MnS2 in Pnnm, No. 58 by r²SCAN (remark: metallic, and in good metals electrons carry most of the heat) -> ratio of bulk modulus to shear modulus 2.09, longitudinal wave velocity 5.70 km s⁻¹, transverse sound velocity 3.08 km s⁻¹, v_m 3.44 km s⁻¹, Debye temperature θ_D 395 K, amorphous limit of the lattice thermal conductivity 0.98 W/mK
CuFeRu2O6 in C2/m, No. 12 by r2SCAN+U -> crystal density 6.23 g/cm³, energy above the convex hull of competing phases 57 meV/atom
Ba2La2NiAs4 in P63/mmc, No. 194 by r²SCAN -> crystal density 5.72 g/cm³, energy above the convex hull of competing phases 125 meV/atom, atomization energy per atom 4.40 eV atom⁻¹, electronic DOS g(E_F) 0.72 per eV per atom
Li3Al2CrO6 in C2/m, No. 12 by r2SCAN with spin–orbit coupling -> m_orb(Cr) for M ∥ [1 0 −0.02] -0.021 Bohr magnetons
Fe3Ni2 in P4/mmm, No. 123 by r²SCAN -> worst-axis ρ_0λ 11.9 ×10⁻¹⁶ Ω m², spin polarisation of the current 56 %
BaCe2O4 in Pnma, No. 62, at T = 300 K by r2SCAN+U -> lattice thermal conductivity κ_L 2.6 W/mK, lattice contribution to thermal conductivity in the isotopically pure limit 2.6 W/mK, lattice contribution to the thermal conductivity with 100 nm grains 2.1 W/mK, phonon thermal diffusivity 1.2 mm²/s, C_V per unit volume 2.11 MJ/(m³ K), heat-capacity-weighted anharmonic linewidth-to-frequency ratio in percent 3.7
La2Cu2In3 in C2/m, No. 12 by r²SCAN -> average atomic basin volume of lanthanum from Bader analysis 24.8 Å3, average atomic basin volume of copper from Bader analysis 19.3 Å3, average atomic basin volume of indium from Bader analysis 26.0 Å3
Hf2Zr3Rh in Cmmm by r²SCAN -> Fermi-level DOS projected onto Hf 5d orbitals (per eV per Hf atom) 0.85, Fermi-level DOS projected onto Zr 4d orbitals (per eV per Zr atom) 1.07, Fermi-level DOS projected onto Rh 4d orbitals (per eV per Rh atom) 0.36